First-principles data

GGA-PBEsol predicts that LaPtGe in P63/mmc (on the lattice of LaCuGe) has a theoretical energy gap of 0.00 eV. As measured, unstrained LaPtGe (tI12 (LaPtSi type), I41md) has a band gap of 0 eV (a metal, no gap).
PET-OMat-S (machine-learned potential) gives W₂TaVC₂ in Cm a formation energy of -0.25 eV atom⁻¹.